Formula & Symmetry & Theory & Result \\
\hline
LiSr$_{2}$Pt$_{4}$Si$_{3}$ & #115 & DFT (r2SCAN) & Re ε$_{r}$ at 633 nm wavelength -7.4; Im(ε) at 633 nm 10 \\
BaIn2Si3O10 & P21/m & DFT (r2SCAN) & mean vibrational wavenumber of the Ba sublattice 102 1/cm; mean vibrational wavenumber of the In sublattice 169 1/cm; mean vibrational wavenumber of the Si sublattice 591 1/cm; mean vibrational wavenumber of the O sublattice 493 1/cm \\
BaSeO$_{3}$ & #11 & DFT (r2SCAN) & EFG tensor eigenvalue V$_{zz}$ for Ba -6.41 ×10²¹ V/m²; asymmetry parameter η of the Ba EFG tensor 0.07; unsigned quadrupole coupling constant (QCC) of Ba 36.6 MHz; highest Ba NQR frequency 18.3 MHz; EFG tensor eigenvalue V$_{zz}$ for Se -34.5 ×10²¹ V/m²; asymmetry parameter η of the Se EFG tensor 0.03 \\
AcAg(SeO$_{3}$)$_{2}$ & #148 & DFT (r2SCAN) & hole eff. mass (ab plane) 8.1 m_0; hole effective mass along [001] 9.6 m_0 \\